Crystal, Space group, Method, Result
tungsten molybdenum selenide (WMoSe₄), #12, PET-OMAD-S+D3(BJ) (machine-learned potential), unit cell volume 449.9 Å³; number of formula units Z 4
C₆F₆, #14, PET-MAD-S 1.6+D3(BJ) (machine-learned potential), unit cell volume 288.1 Å³; number of formula units Z 2; volume per atom 12.00 Å³
Al₂O₇Rb₂Sb₂, #164, DFT-r2SCAN, unit cell volume (13 atoms) 235.2 Å³
Ni-Au compound NiAu₄, #87, MACE-MPA-0 (machine-learned potential), unit cell volume 166.4 Å³; number of formula units Z 2
D022 TiAl3, I4/mmm, CHGNet 0.3.0 (machine-learned potential), unit cell volume 127.7 Å³; number of formula units Z 2; volume per atom 15.96 Å³
CsCl-type AlRu, -, revPBE, unit cell volume (2 atoms) 27.42 Å³
Ru-Pt-Ni compound Ru₃Pt₂Ni, #12, DFT-PBEsol, unit cell volume (12 atoms) 161.6 Å³
RuCoB2, I-4m2, DFT-PBEsol, unit cell volume (16 atoms) 138.2 Å³
magnesium silver gallium sulfide (Mg₂AgGaS₄), #121, DFT-PBEsol, unit cell volume (16 atoms) 347.3 Å³
lead zinc oxide (Pb₂ZnO₃), #164, DFT-HSE06, unit cell volume 88.77 Å³; number of atoms in the cell 6
Ti-Au-Al-Ga compound TiAuAlGa, #47, DFT-PBEsol, unit cell volume 62.61 Å³; number of atoms in the cell 4
Ba-Sr-In-Al compound BaSrIn₂Al₂, #99, DFT-PBEsol, unit cell volume 174.6 Å³; number of formula units Z 1